Simulation summary

| compound | space group | case | functional | remark | result |
|---|---|---|---|---|---|
| IrAg7 | Fm-3m | - | PET-OMat-S (machine-learned potential) | - | compression modulus 115 GPa |
| SrAg₃Co₄O₁₂ | Im3̄ | - | hybrid DFT (HSE06) | - | largest unsigned sphere-projected magnetic moment among cobalt sites 1.88 μ_B |
| SrAl₂As₂O₇ | R3̄c | - | DD-RSH-CAM with spin-orbit coupling | - | calculated DD-RSH-CAM direct–fundamental gap difference E_g,dir − E_g 0.14 eV |
| Cd₃TeS₂ | Fdd2 | self-localized electron | r2SCAN+rVV10 | no self-trapped carrier was found | self-trapping energy 0.00 eV |
| HfSnO₄ | Cmmm | neutral H interstitial defect (Hᵢ), 48-atom supercell, referenced to the pure elements | OFR2 | doubtful: it includes the strain energy of another functional's geometry | formation enthalpy 1.34 eV |
| β-gallium(III) oxide | C2/m | Sn-In pair (Sn_Ga–In_Ga) | hybrid DFT (HSE06) | shallow levels aren't counted | equilibrium charge state over the whole gap 1 e |
| ordered Bi₃Sb₂Se₀.₅S₀.₅ | C2/m | - | PET-OMat-S (machine-learned potential) | - | formation energy from the elements 0.00 eV/atom |
| Nb₃C₂ | P3̄m1 | - | rev-vdW-DF2 | - | atomic volume 13.0 Å³/atom |
| C₁₄H₁₂O₁₀Pb₂S₂ | P2₁/c | - | r2SCAN+rVV10 | - | energy above the ground-state hull 176 meV atom⁻¹; E_coh 5.00 eV/atom; crystallographic density D_x 3.16 g/cc; heat of formation with spin-orbit effects included -0.566 eV/atom |
| Sc₂TeSe₂ | Immm | - | r2SCAN + spin-orbit coupling | The undoped crystal's own electrons and holes change the coefficient by 10 μV/K or more up to 10¹⁸ per cm³ at 900 K, and the second set's often at heavier doping and lower temperature too. Those values hang on the gap, and on giving electrons and holes the same relaxation time. r2SCAN usually makes a gap too narrow. HSE06 gives these bands a gap of 1.16 eV | S (undoped, 600 K) 190 uV/K; S (undoped, 900 K) 92 uV/K |
| CsYbSe₂ | P6₃/mmc | - | r2SCAN+rVV10 | - | mean net atomic charge of Cs from Bader analysis 0.77 e; mean net atomic charge of Yb from Bader analysis 1.78 e; mean net atomic charge of Se from Bader analysis -1.27 e |
| Ti₂NiZn₅(1 0 0) | I4/mmm | 9.6-Å-thick slab | DFT (PBEsol) | - | surface energy γ 1.68 J/m2 |